First-principles data

AgZn6Ga12 (R-3) was studied in r²SCAN, where its colour CIELAB (L*) equals 92, its colour CIELAB (a*) equals 0.00, its colour CIELAB (b*) equals 1 and its colour CIELAB (C*) equals 1.
Pd₅Pt₂Ga₃ (#12) was studied in r²SCAN, where its shear modulus equals 57.6 GPa, its Young's modulus equals 156 GPa, its Poisson ratio equals 0.36, its density equals 12.7 g/cm³, its hydrostatic bulk modulus equals 182 GPa and its universal anisotropy index equals 0.21.
Within r2SCAN+rVV10 with HSE06 band edges, antisite silver on the cadmium sublattice (AgCd) in AgCdInSe₃ (#8) is found to have a unpaired electrons (charge 0) of 1 and a unpaired electrons (charge -1) of 0.00.
Within r2SCAN+rVV10, Ac₂GeTe (#166) is found to have a states at Fermi level with spin-orbit coupling of 0.05 per eV per atom.
Sn₅(BF₄)F₉ (#14) was studied in r2SCAN+rVV10, where its theoretical least direct gap with spin-orbit coupling equals 4.20 eV.
CoNi₃P₂ (#72) was studied in r²SCAN, where its shear modulus equals 53.2 GPa, its Young's modulus equals 147 GPa, its Poisson ratio equals 0.38, its density equals 7.43 g/cm³, its hydrostatic bulk modulus equals 201 GPa and its universal anisotropy index equals 1.2.
KTl₂InBr₆ (#148) was studied in HSE06, where its theoretical band gap equals 3.69 eV.
Within GGA-PBEsol, MgIn₅O₈ (#216) is found to have a density of states within about 0.4 eV of the Fermi level of 0.078 states/eV per atom.
Within r2SCAN shifted to the HSE06 gap, PbIn₂O₅ (#63) is found to have a refractive index at 589 nm (along a) of 2.17, a refractive index at 589 nm (along b) of 2.24 and a refractive index at 589 nm (along c) of 2.36.
NaLiZrSe₃ (#11) was studied in r²SCAN, where its hole mass (along b) equals 0.22 m_e, its hole mass (along [101]) equals 1.6 m_e and its hole mass (at 18° from [10−1]) equals 5.2 m_e.
amorphous Al-Si-Ti-O (cation ratio Al:Si:Ti = 61:21:18) was studied in r2SCAN+rVV10 (remark: a learned potential made the glass), where its density equals 3.073 g/cm³, its Young's modulus equals 120.117 GPa, its mean coordination of the cations equals 4.577, its mean bond length equals 1.799 Å and its formation energy equals -3.155 eV/atom.
Within r2SCAN+rVV10, amorphous In53Sn34Ga13 oxide (remark: a learned potential made the glass) is found to have a density of 6.57 g/cm³.
Ba₃SrO₄ (#65) was studied in r²SCAN, where its formation energy equals -2.79 eV per atom.
amorphous Zn-Al-Sn-In-O (cation ratio Zn:Al:Sn:In = 34:26:23:17) was studied in r2SCAN+rVV10 (remark: a learned potential made the glass), where its density equals 5.500 g/cm³, its Young's modulus equals 114.663 GPa, its mean coordination of the cations equals 4.931, its mean bond length equals 1.998 Å and its formation energy equals -2.083 eV/atom.
Heusler TbPd₂Sn was studied in r²SCAN, where its absorption of a small sphere in water (400 to 700 nm) equals 23 μm²/μm³ and its absorption of a small sphere in water (700 to 1350 nm) equals 6.0 μm²/μm³.
Mo₂SiGe (#10) was studied in PET-OMAD-S (machine-learned potential), where its volume equals 14.7 Å³ per atom.
Ca3LaAu2 (Pmc21) was studied in r²SCAN, where its elastic constant (C44) equals 13.3 GPa, its elastic constant (C55) equals 19.7 GPa and its elastic constant (C66) equals 21.1 GPa.
CaNi₄Al₈ (#139) was studied in r²SCAN, where its states at the Fermi level equals 0.30 per eV per atom.
Th2Ge (I4/mcm) was studied in r²SCAN, where its colour CIELAB (L*) equals 84, its colour CIELAB (a*) equals 0.00, its colour CIELAB (b*) equals 0.00 and its colour CIELAB (C*) equals 0.00.
angelellite (Fe₄O₃(AsO₄)₂) (#2) was studied in r2SCAN+U, where its shear modulus equals 66 GPa and its Young's modulus equals 169 GPa.
CaPd₅Au₆ (#65) was studied in r²SCAN, where its states at the Fermi level equals 0.35 per eV per atom.
Nb₂Se₂S (#11) was studied in r²SCAN, where its magnetic moment equals 0.00 μB per atom.
A vacant phosphorus site (VP) in Sr₃Ga₂P₄ (#15) (8f site at (0.16, 0.08, 0.58)) was studied in DD-RSH-CAM (remark: further charges may be stable), where its transition level above valence band (0/-1) equals 1.16 eV and its transition level below conduction band (0/-1) equals 0.79 eV.
A neutral vacant gallium site (VGa) (next to 1 In, 2 Se and 1 Te) in a sheet of In₂GaTeSe₂ (36 atoms/cell) was studied in HSEsol (remark: doubtful), where its ionization energy equals 5.95 eV.
Sc₄Ag₃In (#166) was studied in r²SCAN, where its unscreened plasma energy of free electrons equals 4.45 eV, its least unscreened plasma energy over polarisations equals 4.32 eV, its sunlight absorbed by an opaque piece equals 48 %, its daylight through a 10 nm film equals 36 % and its mean interband ε2 from 800 to 2500 nm equals 12.
Within HSE06, PbCdSnS3 (P3m1) (+1.5% biaxial strain in the (0001) plane) is found to have a theoretical smallest direct gap of 0.906 eV, an energy relative to the unstrained cell of 3.210 meV/atom and a mean in-plane stress, positive in tension of 1.433 GPa.
Within r²SCAN, BaIrIn₃ (#221) is found to have an elastic constant (C11) of 169 GPa, an elastic constant (C12) of 20.4 GPa and an elastic constant (C44) of 15.5 GPa.
Within r²SCAN, Sc₄SbAsTe₂ (#10) is found to have a permittivity at 633 nm (ε1) of 6.7 and a permittivity at 633 nm (ε2) of 8.5.
Within LDA, Ti₂PS₂ (#12) is found to have a theoretical band gap of 0.00 eV.
MoFeP (#189) was studied in r²SCAN, where its formation energy equals -0.43 eV per atom.
chalcopyrite lithium indium ditelluride was studied in rVV10, where its formation energy equals -0.60 eV per atom.
CaBi(BO3)2 (R-3) (at 600 K) was studied in r²SCAN, where its lattice thermal conductivity within one 100 nm grain (a) equals 1.9 W/(m K), its lattice thermal conductivity within one 100 nm grain (b) equals 1.9 W/(m K) and its lattice thermal conductivity within one 100 nm grain (c) equals 1.3 W/(m K).